Computed values

Q: What does r²SCAN give for TiCuGe2 in P4/nmm?
A: The resistivity times mean free path along worst axis is 17.6 ×10⁻¹⁶ Ω m².

Task: estimate the r²SCAN result for monoclinic Mn4As3 (manganese arsenide) in C2/m, monoclinic.
Answer: resistivity times mean free path along worst axis 59.2 ×10⁻¹⁶ Ω m² and spin polarisation of current 50 %

Q: What does r²SCAN give for tetragonal LaCoIrGe2 (lanthanum cobalt iridium germanide) in I-4m2, tetragonal?
A: The resistivity times mean free path along worst axis is 19.6 ×10⁻¹⁶ Ω m².

Q: What does r²SCAN give for orthorhombic LaMg2Pt intermetallic in Cmcm, orthorhombic?
A: The resistivity times mean free path along worst axis is 41.0 ×10⁻¹⁶ Ω m².

Q: What does r²SCAN give for rhombohedral Cr2CAs in R-3m, rhombohedral?
A: The resistivity times mean free path along worst axis is 54.1 ×10⁻¹⁶ Ω m².

Task: estimate the r2SCAN+rVV10 result for triclinic CdBiSb (cadmium bismuth antimonide) in P-1, triclinic.
Answer: resistivity times mean free path along worst axis 53.8 ×10⁻¹⁶ Ω m²

Task: estimate the r²SCAN result for tetragonal Sr2ZnGa4Al3 intermetallic in P-4m2, tetragonal.
Answer: resistivity times mean free path along worst axis 63.1 ×10⁻¹⁶ Ω m²

Q: What does r²SCAN give for monoclinic Mg2Pd4Sn3 intermetallic in C2/m, monoclinic?
A: The resistivity times mean free path along worst axis is 14.1 ×10⁻¹⁶ Ω m².

Q: What does r2SCAN+rVV10 give for tetragonal Ag2GaGeSe4 in I-4, tetragonal?
A: The resistivity times mean free path along worst axis is 73.5 ×10⁻¹⁶ Ω m².

Task: estimate the r²SCAN result for rhombohedral Pd3CuSb8 (palladium copper antimonide) in R-3, rhombohedral.
Answer: resistivity times mean free path along worst axis 25.7 ×10⁻¹⁶ Ω m²

Task: estimate the r²SCAN result for tetragonal Mn3Pd12Ga intermetallic in P4/mmm, tetragonal.
Answer: resistivity times mean free path along worst axis 11.3 ×10⁻¹⁶ Ω m² and spin polarisation of current 19 %

Q: What does r²SCAN give for Au6Zn12Ga in R-3?
A: The resistivity times mean free path along worst axis is 20.0 ×10⁻¹⁶ Ω m².

Task: estimate the r²SCAN result for tetragonal Hf4Ag3Au intermetallic in P4mm, tetragonal.
Answer: resistivity times mean free path along worst axis 22.8 ×10⁻¹⁶ Ω m²

Task: estimate the r²SCAN result for Ti6Co5Rh in Immm.
Answer: resistivity times mean free path along worst axis 14.5 ×10⁻¹⁶ Ω m² and spin polarisation of current 30 %

Task: estimate the r²SCAN result for tetragonal Mg2Ru5SnSi2 (magnesium ruthenium tin silicide) in P4/mbm, tetragonal.
Answer: resistivity times mean free path along worst axis 25.5 ×10⁻¹⁶ Ω m² and spin polarisation of current 10 %

Q: What does r²SCAN give for Mg3Cu2AgIn3 in P-62m?
A: The resistivity times mean free path along worst axis is 14.1 ×10⁻¹⁶ Ω m².

Q: What does r²SCAN give for tetragonal Zr2Pt2Cu2InAl in P-4m2, tetragonal?
A: The resistivity times mean free path along worst axis is 24.7 ×10⁻¹⁶ Ω m².

Q: What does r2SCAN+rVV10 give for orthorhombic In2Sn2Bi3 intermetallic in Cmmm, orthorhombic?
A: The resistivity times mean free path along worst axis is 10.5 ×10⁻¹⁶ Ω m².

Q: What does r²SCAN give for tetragonal Au3In intermetallic in I4/mmm, tetragonal?
A: The resistivity times mean free path along worst axis is 11.0 ×10⁻¹⁶ Ω m².

Task: estimate the r2SCAN+rVV10 result for monoclinic InMo6Te6 (indium molybdenum telluride) in C2/m, monoclinic.
Answer: resistivity times mean free path along worst axis 399 ×10⁻¹⁶ Ω m²

Task: estimate the r²SCAN result for rhombohedral Sc2C (scandium carbide) in R-3m, rhombohedral.
Answer: resistivity times mean free path along worst axis 113 ×10⁻¹⁶ Ω m² and spin polarisation of current -25 %

Task: estimate the r²SCAN result for Ba12Au5O2 in C2/m.
Answer: resistivity times mean free path along worst axis 85.2 ×10⁻¹⁶ Ω m²

Task: estimate the r²SCAN result for rhombohedral ScZr3Mo8 intermetallic in R3m, rhombohedral.
Answer: resistivity times mean free path along worst axis 14.9 ×10⁻¹⁶ Ω m²

Q: What does r²SCAN give for tetragonal CoPt intermetallic in I4_1/amd, tetragonal?
A: The resistivity times mean free path along worst axis is 8.89 ×10⁻¹⁶ Ω m² and the spin polarisation of current is 25 %.

Q: What does r²SCAN give for orthorhombic Zr2TiPd3 intermetallic in Cmmm, orthorhombic?
A: The resistivity times mean free path along worst axis is 22.8 ×10⁻¹⁶ Ω m² and the spin polarisation of current is -2 %.

Task: estimate the r²SCAN result for tetragonal Y3Co2Ni intermetallic in P4/mmm, tetragonal.
Answer: resistivity times mean free path along worst axis 18.7 ×10⁻¹⁶ Ω m² and spin polarisation of current 56 %

Task: estimate the r²SCAN result for rhombohedral Ti3Nb3Si2 (titanium niobium silicide) in R32, rhombohedral.
Answer: resistivity times mean free path along worst axis 11.5 ×10⁻¹⁶ Ω m² and spin polarisation of current 11 %

Task: estimate the r²SCAN result for orthorhombic Y6Au5 intermetallic in Immm, orthorhombic.
Answer: resistivity times mean free path along worst axis 33.7 ×10⁻¹⁶ Ω m²

Task: estimate the r²SCAN result for tetragonal ScTi2Pt9 intermetallic in P4/mmm, tetragonal.
Answer: resistivity times mean free path along worst axis 29.5 ×10⁻¹⁶ Ω m²

Task: estimate the r²SCAN result for orthorhombic ZrPd6Zn5 intermetallic in Cmmm, orthorhombic.
Answer: resistivity times mean free path along worst axis 39.6 ×10⁻¹⁶ Ω m²

Task: estimate the r²SCAN result for orthorhombic BiCu3Se4 (bismuth copper selenide) in Pmn2_1, orthorhombic.
Answer: resistivity times mean free path along worst axis 34.0 ×10⁻¹⁶ Ω m²

Task: estimate the r²SCAN result for NiPdB in P21/m.
Answer: resistivity times mean free path along worst axis 14.2 ×10⁻¹⁶ Ω m²